First-principles data

Crystal  Symmetry  Case  Functional  Remark  Result
In3La  I4/mmm, #139  -  DFT (r2SCAN)  -  interband ε2 (3 eV) 7.6; interband ε2 (5 eV) 6.5
ZnCeGe  P63/mmc, #194  -  DFT (r2SCAN)  -  volume 22.3 Å³ per atom
Sr2AgGe2  C2/m  -  DFT (r2SCAN)  -  interband ε2 (3 eV) 13; interband ε2 (5 eV) 5.5
R-3m RbLaSe2(10-14) on Fd-3m Ge(100)  -  -  r2SCAN+rVV10 with HSE06 band edges  -  valence offset (film less substrate) -1.91 eV; conduction offset (film less substrate) 0.290 eV
Fe3V2Ti  P4/mmm, #123  -  DFT (r2SCAN)  -  wavelength (dip in reflectance) 510 nm; reflectance (dip in reflectance) 47 %
AuInO2  P63/mmc  -  DFT (r2SCAN)  -  nearest neighbours (Au–O) 2.05 Å; nearest neighbours (In–O) 2.18 Å
MnRh2Se4  C2/m  -  SevenNet-l3i5 (machine-learned potential)  -  volume 20.5 Å³ per atom
C19H12INO  P21  -  r2SCAN+rVV10  -  energy above hull 281 meV/atom; cohesive energy 5.36 eV/atom; density 1.78 g/cm³; formation energy with spin-orbit coupling 0.042 eV/atom
Pt5RhMg6  Cmmm, #65  -  DFT (r2SCAN)  -  longest distance from Mg to its first shell of neighbours 3.302 Å
Bi2SrNa  P4/mmm, #123  V(Bi)⁰  r2SCAN+rVV10  -  change of the net moment by a vacancy 0.00 μB
CuGeP2  I-42d, #122  -  SevenNet-l3i5 (machine-learned potential)  -  elastic constant C44 34.70 GPa; Poisson's ratio (Hill average) 0.376; longitudinal speed of sound in a polycrystal 5.387 km/s; transverse speed of sound in a polycrystal 2.406 km/s; elastic Debye temperature 302.0 K
Sc3YO6  P21/m, #11  -  DFT (r2SCAN)  -  shear modulus 91 GPa; Young's modulus 235 GPa
P4/mmm MnPt (001) on top of I-42d AgAlS2 (101)  -  -  r2SCAN+rVV10  this method failed a lab check: work of separation  work of separation 1.71 J/m²
CeSrS2F  P4/nmm, #129  -  DFT (r2SCAN)  -  volume 23.6 Å³ per atom
Sc2MgS4  Fd-3m, #227  Mg(i), under the most favorable growth conditions for the defect  r2SCAN with HSE06 band edges  further charges may be stable  formation energy with Fermi level at valence band top (charge +2) -2.82 eV; formation energy with Fermi level at valence band top (charge +1) -0.28 eV
Al3Pd2Ir  P4/mmm, #123  -  DFT (r2SCAN)  -  absorption of a small sphere in water (400 to 700 nm) 25 μm²/μm³; absorption of a small sphere in water (700 to 1350 nm) 6.8 μm²/μm³